Calculated properties

We ran r2SCAN on monoclinic FePTi$_2$ (P2$_1$/m) and found that its energy above hull is 180 meV/atom, its cohesive energy is 5.06 eV/atom, its states at Fermi level is 0.56 per eV per atom, its unenhanced Sommerfeld coefficient is 5.28 mJ/(mol K²) and its density is 5.36 g/cm³.